Compound & Space group & System & Functional & Result \\
\hline
CaSiO3 & Imma & - & r2SCAN & dimensionless Fröhlich coupling strength for electrons 1.80; electron polaron binding energy 176 meV; electron polaron mass 0.61 mₑ; Fröhlich α (holes) 3.33; h⁺ polaron binding energy 333 meV \\
YZn12 contact on Si(001) & - & - & r2SCAN & interface energy 1.02 J m⁻² \\
CoBe4 & I4/m & - & OFR2 & magnetic moment per atom 0.00 μB/atom \\
CsLaPbF6 & P31c & P3 order with 100% unlike pairs & PET-MAD-S 1.6 (machine-learned potential) & polycrystalline shear modulus in the Voigt-Reuss-Hill approximation 17.56 GPa; modulus of elasticity (Hill average) 47.40 GPa; Γ-point frequency of the computational cell's topmost phonon branch 386.0 1/cm; relative energy vs. the P3 ordering with 60% heteroatomic pairs 13.98 meV per atom; ν (Hill average) 0.350; longitudinal wave velocity of the polycrystalline aggregate 3.485 km s⁻¹ \\
GaRb3F6 & P21/c & - & r2SCAN & density of states effective mass for electrons 0.50 mₑ; effective density of states in the conduction band at 300 K 8.9e+18 cm^-3; gap to the next-higher conduction band 1.73 eV; hole DOS mass m_dh 29 mₑ; hole effective density of states (Nv) at 300 K 3.9e+21 cm^-3; VB1–VB2 splitting 0.00 eV \\
ZnFe6 & R-3m & - & r2SCAN & highest magnetic moment on any atom 2.82 μB; spontaneous magnetization 2.16 T; spin polarization ratio at the Fermi energy (absolute value) 43 %; lowest energy among non-FM spin configurations, referenced to FM 66 meV per magnetic atom \\
InxAl1−xAs (x = 0.1875)/In0.9375Ga0.0625As0.625P0.375 heterojunction, (001) orientation, at the in-plane lattice constant of InP & - & - & HSE06 + SOC & band offset CBM(second layer) − CBM(first layer) -0.776 eV; band offset VBM(first layer) − VBM(second layer) -0.258 eV; theoretical band gap E_g of the first layer 1.753 eV; theoretical band gap E_g of the second layer 0.719 eV \\
CrCo2KCl8 & R-3 & - & r2SCAN+U+rVV10 & minimum cobalt–chlorine bond distance d_min 2.20 angstrom; minimum chromium–chlorine bond distance d_min 2.35 angstrom; minimum potassium–chlorine bond distance d_min 3.52 angstrom \\
KLiHgTe2 & I-4m2 & - & r2SCAN+rVV10 shifted to the HSE06 gap & theoretical absorption threshold measured from the band-gap energy 0.08 eV; photon energy hν at the 10 per micron onset of direct absorption 2.30 eV; direct optical absorption coefficient α at λ = 589 nm 6.8 per μm; ideal solar cell efficiency for a 0.5 μm thick absorber with direct absorption only 30.4 % \\
CuSe6Br2 & P-1 & - & r2SCAN+rVV10 shifted to the HSE06 gap & n_∞ 2.96; optical permittivity ε_opt 8.78; index of refraction n for 589 nm light 2.94; Δn(λ → ∞) 0.729; double refraction for 589 nm light 0.782; photon energy hν at the 1 per micron onset of direct absorption 1.25 eV \\
Bi2FeLa6 & Fm-3m & Mössbauer hyperfine parameters of 57Fe & r2SCAN+rVV10 & δ(Fe) relative to α-Fe -0.61 mm/s; quadrupole splitting (QS) at the Fe site 0.00 mm/s \\
NpK2GeS4 & P2/m & - & r2SCAN+rVV10 & energy above hull (E_hull) 84 meV per atom; cohesion energy 4.26 eV atom⁻¹; calculated density 4.25 g cm⁻³; ΔE_f with SOC -1.360 eV atom⁻¹ \\